DFT results

At the DFT (r2SCAN) level, FeRhIr6 [P4/mmm] shows a magnetic moment of 0.00 μB/atom. According to DFT (r2SCAN), Ba2Mg4AgSn3 [P-4m2, No. 115] has an interband ε2 (3 eV) of 18 and an interband ε2 (5 eV) of 4.6. At the DFT (r2SCAN) level, BaSrCaWO6 [Cm, No. 8] (remark: has imaginary modes) shows an electronic permittivity of 4.08, a refractive index of 2.02, a birefringence of 0.005, a reflectance below the gap of 0.114, an electronic polarisability of 17.4 Å³ per formula unit and a highest polar longitudinal frequency of 825 cm-1. According to r2SCAN+U, Ba4MnRuO8 [Cmmm] (remark: without LO-TO splitting) has a highest zone-center phonon of 684 cm-1. At the DFT (r2SCAN) level, Sn4SbAs5 [I4/mmm, No. 139] (remark: metallic, and in good metals electrons carry most of the heat) shows a bulk over shear modulus of 1.77, a longitudinal sound speed of 4.33 km/s, a transverse sound speed of 2.46 km/s, a mean sound speed of 2.73 km/s, a Debye temperature of 282 K and a minimum lattice thermal conductivity of 0.62 W/(m K). According to r2SCAN+U, calcium manganese pyrophosphate (CaMnP2O7) [P-1, No. 2] has an elastic constant (C24) of 3.7 GPa, an elastic constant (C25) of -2.4 GPa, an elastic constant (C26) of -24.4 GPa, an elastic constant (C34) of 17.8 GPa, an elastic constant (C35) of 1.2 GPa and an elastic constant (C36) of 6.7 GPa. At the hybrid DFT (HSE06) level, Co3FeS8 [R-3] shows a calculated gap of one spin of 2.89 eV. At the DFT (r2SCAN) level, LaPS [Pnma, No. 62] shows a mean phonon frequency of 190 cm-1, a Debye temperature of the mean phonon frequency of 364 K, a widest phonon gap of 0 cm-1, a zero point energy of 35.3 meV/atom and an isochoric specific heat at 298 K of 0.343 J/(g K).